Calculated properties

r²SCAN run on BNiTi (space group Cmcm, #63) finished: colour CIELAB (L*) = 78, colour CIELAB (a*) = -2, colour CIELAB (b*) = 0.00, colour CIELAB (C*) = 2
r²SCAN run on Nb2Ga3Al3 (space group P-4m2) finished: colour CIELAB (L*) = 77, colour CIELAB (a*) = 1, colour CIELAB (b*) = -1, colour CIELAB (C*) = 2
r²SCAN run on Ti4Co3Zn (space group Pmmm) finished: colour CIELAB (L*) = 75, colour CIELAB (a*) = 0.00, colour CIELAB (b*) = -4, colour CIELAB (C*) = 4
r²SCAN run on ordered ScTe0.5Se0.5 (space group P-6m2, #187) finished: colour CIELAB (L*) = 56, colour CIELAB (a*) = 11, colour CIELAB (b*) = 4, colour CIELAB (C*) = 12
r2SCAN+rVV10 run on 1T-NbS2 finished: colour CIELAB (L*) = 66, colour CIELAB (a*) = 3, colour CIELAB (b*) = 21, colour CIELAB (C*) = 22
r²SCAN run on CoGaSrZn2 (space group P4/mmm, #123) finished: colour CIELAB (L*) = 77, colour CIELAB (a*) = 1, colour CIELAB (b*) = 2, colour CIELAB (C*) = 2
r²SCAN run on CaPdAs (space group P63/mmc) finished: colour CIELAB (L*) = 70, colour CIELAB (a*) = -3, colour CIELAB (b*) = 4, colour CIELAB (C*) = 5
r²SCAN run on Ni3Pt3Zr2 (space group Pmmm, #47) finished: colour CIELAB (L*) = 82, colour CIELAB (a*) = 0.00, colour CIELAB (b*) = 0.00, colour CIELAB (C*) = 0.00
r²SCAN run on Ta2NiB2 (space group P4/mbm) finished: colour CIELAB (L*) = 74, colour CIELAB (a*) = 1, colour CIELAB (b*) = 0.00, colour CIELAB (C*) = 1
r²SCAN run on SrLa4Au5 (space group P4/mmm) finished: colour CIELAB (L*) = 84, colour CIELAB (a*) = -8, colour CIELAB (b*) = 21, colour CIELAB (C*) = 23
r2SCAN+rVV10 run on InBi2 (space group P21/m) finished: colour CIELAB (L*) = 85, colour CIELAB (a*) = -1, colour CIELAB (b*) = 3, colour CIELAB (C*) = 3
r²SCAN run on Mo5NiIr4 (space group P4/mmm) finished: colour CIELAB (L*) = 83, colour CIELAB (a*) = 1, colour CIELAB (b*) = -1, colour CIELAB (C*) = 2